Calculations on CrNbO4 (C2/m, #12) with r2SCAN+U yield a specific heat at constant volume at 298 K of 0.519 J/(g K).
Calculations on cubic langbeinite Rb2Cd2(SO4)3 with DFT-r2SCAN yield a specific heat at constant volume at 298 K of 0.481 J/(g K).
Calculations on BaAl2S4 (P4/nbm, #125) with r2SCAN+rVV10 yield a specific heat at constant volume at 298 K of 0.472 J/(g K).
With r2SCAN+rVV10, we obtain for CdZnTeSe (Cc, #9) a specific heat at constant volume at 298 K of 0.250 J/(g K).
Calculations on Dy2Zn(SO4)2(TeO3)2 (P-1) with DFT-r2SCAN yield a specific heat at constant volume at 298 K of 0.397 J/(g K).
Calculations on AlVO4 (I-4, #82) with DFT-r2SCAN yield a specific heat at constant volume at 298 K of 0.721 J/(g K).
Calculations on Bi2MnTiO6 (R3) with r2SCAN+U yield a specific heat at constant volume at 298 K of 0.333 J/(g K).
With DFT-r2SCAN, we obtain for elpasolite-type Cs2KAgF6 a specific heat at constant volume at 298 K of 0.434 J/(g K).